{"formula": "Pnma NiSi(111) on C2/c Al2Ge2O7(100)", "xc": "r2SCAN+rVV10", "shortest distance across the interface [angstrom]": 1.63, "interface dipole [eV]": -1.65}
{"formula": "Y2C3(110) with a TaP(001) overlayer", "xc": "r2SCAN+rVV10", "shortest distance across the interface [angstrom]": 2.00}
{"formula": "Ga4GeO8(20-1) with a CaGa4O7(20-1) overlayer", "xc": "r2SCAN+rVV10", "shortest distance across the interface [angstrom]": 1.94, "interface dipole [eV]": -1.34}
{"formula": "Ge(100) with a SrTiO3(100) overlayer", "xc": "r2SCAN+rVV10", "minimum film–substrate interatomic distance [angstrom]": 1.99, "interface dipole [eV]": -0.67}
{"formula": "Co2FeAl(111) with a NbAs(001) overlayer", "xc": "r2SCAN+rVV10", "shortest distance across the interface [angstrom]": 2.38}
{"formula": "Gd3NbO7(010) with a ZrN(100) overlayer", "xc": "r2SCAN+rVV10", "shortest distance across the interface [angstrom]": 1.96, "interface dipole [eV]": -1.23}
{"formula": "Cmcm YGe(111) on I4/mmm Na2HgO2(001)", "xc": "r2SCAN+rVV10", "shortest distance across the interface [angstrom]": 2.21, "interface dipole [eV]": 1.98}
{"formula": "KAs(001) with a BaMoO3(100) overlayer", "xc": "r2SCAN+rVV10", "shortest distance across the interface [angstrom]": 2.56, "interface dipole [eV]": 2.43}